{"formula": "C6N2Se2S2Cl2", "sg": "P21/c", "xc": "r²SCAN+rVV10", "modulus of rigidity (G) [GPa]": 10.3, "elastic modulus [GPa]": 26.4, "lateral contraction ratio ν": 0.28, "density ρ [g/cm^3]": 2.87, "bulk modulus under hydrostatic loading [GPa]": 18.6, "elastic anisotropy index Aᵁ": 2.4}
{"formula": "Hg2CoMoO6", "sg": "P-1", "xc": "r²SCAN+U", "modulus of rigidity (G) [GPa]": 12, "elastic modulus [GPa]": 31}
{"formula": "Ca2NiRh4As3", "sg": "P-4m2", "xc": "r²SCAN", "modulus of rigidity (G) [GPa]": 42.2, "elastic modulus [GPa]": 115, "lateral contraction ratio ν": 0.36, "density ρ [g/cm^3]": 7.46, "bulk modulus under hydrostatic loading [GPa]": 135, "elastic anisotropy index Aᵁ": 0.12}
{"formula": "Sr3Fe3N5", "sg": "No. 2", "xc": "r²SCAN", "modulus of rigidity (G) [GPa]": 45.6, "elastic modulus [GPa]": 119, "lateral contraction ratio ν": 0.30, "density ρ [g/cm^3]": 5.11, "bulk modulus under hydrostatic loading [GPa]": 100, "elastic anisotropy index Aᵁ": 1.1}
{"formula": "MnFe2Sn3", "sg": "No. 65", "xc": "r²SCAN", "modulus of rigidity (G) [GPa]": 52}
{"formula": "Ca3La2Pb3", "sg": "No. 193", "xc": "r²SCAN", "modulus of rigidity (G) [GPa]": 25, "elastic modulus [GPa]": 61}
{"formula": "Ti15CrGa8", "sg": "No. 187", "xc": "r²SCAN", "modulus of rigidity (G) [GPa]": 74, "elastic modulus [GPa]": 183}
{"formula": "SrY2TiN4", "sg": "No. 63", "xc": "r²SCAN", "modulus of rigidity (G) [GPa]": 71.9, "elastic modulus [GPa]": 183, "lateral contraction ratio ν": 0.27, "density ρ [g/cm^3]": 5.00, "bulk modulus under hydrostatic loading [GPa]": 132, "elastic anisotropy index Aᵁ": 0.66}